Computed values

Compound; Symmetry; System; Theory; Remark; Substitution energy [eV]
Cs2LaLuS4; P-3m1; Hf substituting for La, 1 in 4; DFT (r2SCAN); -; 2.13
Na2AcSbTe4; P2/m; Br_{Te} (next to 1 Ac, 3 Na and 2 Sb), 1 of 16 replaced; DFT (PBEsol); doubtful; -0.78
La3GaAl3; P-1; Ba_{La} (14-fold site), 1 of 12 replaced; WC; doubtful: it includes the strain energy of another functional's geometry; 0.94
In2GaAl3Sb6; Pmm2; Sn_{Al} (site 1 of 2), 1 of 6 replaced; LAK; doubtful: it includes the strain energy of another functional's geometry; 0.94
orthorhombic SrCuO2; -; Rb_{Sr}, 1 of 8 replaced; BEEF-vdW; doubtful: it includes the strain energy of another functional's geometry; 3.41
SnSi3CGe3; R3m; Ga substituting for Sn, 1 in 4; MS1; doubtful: it includes the strain energy of another functional's geometry; 0.25
hafnium triselenide (HfSe3); P21/m; Cd_{Se} (site 2 of 3), 1 of 24 replaced; optB88-vdW; doubtful: it includes the strain energy of another functional's geometry; 0.05
Ga6Al2As7Sb; Pmm2; N substituting for As (site 3 of 4), 1 in 14; hybrid DFT (HSE06); doubtful: it includes the strain energy of another functional's geometry; 1.16
Yb3Si5; P31m; Zn substituting for Si (3-fold site), 1 in 15; BEEF-vdW; doubtful: it includes the strain energy of another functional's geometry; 0.62
Ti4NiGaN2; P-6m2; Ge_{Ga}, 1 of 4 replaced; PET-OMat-S (machine-learned potential); -; -0.15
CaCuAs; P63/mmc; Ge_{As}, 1 of 8 replaced; r²SCAN+D3(BJ)-ATM; doubtful; 1.23
LiNbO3-type ZnTiO3; R3c; Cr substituting for Zn, 1 in 8; DFT (r2SCAN); -; -0.59
H2Cd2SO6; C2/c; Ga_{Cd}, 1 of 8 replaced; DFT (r2SCAN); -; 1.08
La8Ge5Bi; I-4; Ga substituting for Ge (site 1 of 2), 1 in 10; DFT (LDA); doubtful: it includes the strain energy of another functional's geometry; 0.90
Cd2GeSiP4; I-4; Bi_{Cd} (site 2 of 2), 1 of 10 replaced; DFT (r2SCAN); -; 2.53
ZnIn3AsSe4; P1; Cd_{In} (site 2 of 3), 1 of 12 replaced; DFT (PBEsol); -; 1.00